With PET-OMat-S (machine-learned potential), we obtain for AgAlS2 (P3m1) a volume of the unit cell of 74.84 Å³ and a number of formula units Z of 1.
Calculations on 9R lithium with PET-OMat-S (machine-learned potential) yield a volume of the unit cell (hexagonal axes) of 180.2 Å³ and a number of atoms in the cell of 9.
Calculations on Au₃Cl₂Br (#139) with DFT (PBEsol) yield a unit cell volume of 255.6 Å³ and a number of formula units Z of 2.
With DFT-LDA, we obtain for ReIrCu₂N₆ (#148) a unit cell volume (hexagonal axes, Z = 3) of 296.9 Å³.
Calculations on Cd₃ZnO₄ (#65) with AM05 yield a unit cell volume of 195.9 Å³ and a number of formula units Z of 2.
With r2SCAN meta-GGA, we obtain for Ta4CuAg3Al4 (P2/m) a volume of the unit cell (Z = 1) of 189.3 Å³ and a volume per atom of 15.78 Å³.
With r2SCAN+rVV10, we obtain for Ta2Fe4ZnSn (P4/mmm) a volume of the conventional unit cell of 111.9 Å³, a number of formula units Z of 1 and a volume per atom of 13.99 Å³.
Calculations on double half-Heusler Ti₂FeNiSb₂ with DFT (PBE) yield a cell volume V (Z = 4) of 415.0 Å³.